First-principles data

Lu2Zn6Th2O6S7 (P-4m2) by r2SCAN -> unit-cell volume (Z = 1) 417.0 Å³, volume per atom 18.13 Å³
TaCoNiGa (P42/mmc, no. 131) by PET-OMat-S (machine-learned potential) -> cell volume (Z = 2) 106.0 Å³
NaPaBr6 (C2/m, no. 12) by r²SCAN+rVV10 -> cell volume 539.5 Å³, number of formula units Z 2
Cs2TlBiF6 (Fm-3m, no. 225) by r2SCAN -> volume of the conventional unit cell (40 atoms) 938.4 Å³
CdSnSSe (Pmm2, no. 25) by PBE -> unit-cell volume (Z = 1) 100.8 Å³
Ca3Mg2Cu2P4 (P-3m1, no. 164) by PBEsol -> cell volume (Z = 1) 211.0 Å³
KO (P-62m, no. 189) by PBEsol -> volume of the unit cell (12 atoms) 213.1 Å³
In2LuAlSe4S2 (P1, no. 1) by r²SCAN+SOC -> unit-cell volume (10 atoms) 235.4 Å³
In2Ga3N3As2 (R3m, no. 160) by LDA -> unit cell volume (hexagonal axes) 489.2 Å³, number of formula units Z 3
NiCuH (P4/mmm, no. 123) by r²SCAN+rVV10 -> unit-cell volume (Z = 1) 23.79 Å³
PdPb2 (I4/mcm, no. 140) by r²SCAN+rVV10 -> unit cell volume 277.8 Å³, number of atoms in the cell 12, volume per atom 23.15 Å³
Ba2YGaTe5 (Cmc21, no. 36) by r²SCAN+rVV10 -> unit-cell volume 1279 Å³, number of formula units Z 4
Bi3Sb2Se2 (C2/m) by BEEF-vdW -> unit cell volume 475.3 Å³, number of atoms in the cell 14, volume per atom 33.95 Å³
In2P3N7 (P-421m) by r2SCAN -> unit cell volume (24 atoms) 260.4 Å³
Sc3AgZn8 (P3m1, no. 156) by PBEsol -> cell volume V 188.8 Å³, number of formula units Z 1, volume per atom 15.73 Å³
RbSrBO3 (P63/mmc) by r2SCAN -> conventional cell volume (Z = 2) 187.8 Å³